[PBEsol+DMFT] 1T-titanium ditelluride (TiTe2) (P-3m1): electronic heat capacity coefficient γ = 3.813 mJ/(mol K²)
[PBEsol+DMFT] Ti2PtAl3 intermetallic (R-3m): electronic heat capacity coefficient γ = 17.028 mJ/(mol K²)
[DFT (r2SCAN)] La3RuPd2 intermetallic (P4/mmm): energy above hull = 59 meV/atom, cohesive energy = 4.97 eV/atom, states at Fermi level = 0.48 per eV per atom, unenhanced Sommerfeld coefficient = 6.78 mJ/(mol K²), density = 8.47 g/cm³
[r2SCAN+rVV10] amorphous indium magnesium tin oxide (Mg/(In+Mg+Sn) = 0.2, Sn/(In+Mg+Sn) = 0.1) (remark: a learned potential made the glass): vibrational entropy at 300 K = 2.56 k_B per atom, zero-point energy = 62.6 meV/atom
[DFT (r2SCAN)] YMgCuGa (F-43m): energy above hull = 87 meV/atom, cohesive energy = 3.52 eV/atom, states at Fermi level = 0.31 per eV per atom, unenhanced Sommerfeld coefficient = 2.96 mJ/(mol K²), density = 5.38 g/cm³
[DFT (r2SCAN)] yttrium scandium sulfide Y2ScS3 (P-3m1): energy above hull = 17 meV/atom, cohesive energy = 5.72 eV/atom, states at Fermi level = 0.48 per eV per atom, unenhanced Sommerfeld coefficient = 6.72 mJ/(mol K²), density = 4.42 g/cm³
[DFT (r2SCAN)] Y5Ni2Al intermetallic (I4/mcm): energy above hull = 33 meV/atom, cohesive energy = 4.49 eV/atom, states at Fermi level = 0.91 per eV per atom, unenhanced Sommerfeld coefficient = 17.04 mJ/(mol K²), density = 5.06 g/cm³
[DFT (r2SCAN)] Mn2CoNi2PtAl2 (P-4m2): energy above hull = 6 meV/atom, cohesive energy = 4.77 eV/atom, states at Fermi level = 0.26 per eV per atom, unenhanced Sommerfeld coefficient = 4.88 mJ/(mol K²), density = 8.78 g/cm³, formation energy with spin-orbit coupling = -0.598 eV/atom